Simulation summary

Q: What does SCAN give for CsDyZnTe3 (Cmcm)?
A: The cell volume V is 871.2 Å³ and the number of formula units Z is 4.